DFT results

According to r2SCAN, cubic ordered Ba0.125Ca0.875F2 in Fm-3m has a shear modulus of 38 GPa and a Young's modulus of 100 GPa.

At the r2SCAN level, Fe2Ni5Pd2 in C2/m shows a shear modulus of 81.4 GPa, a Young's modulus of 215 GPa, a Poisson ratio of 0.32, a density of 9.57 g/cm³, a hydrostatic bulk modulus of 199 GPa and a universal anisotropy index of 0.96.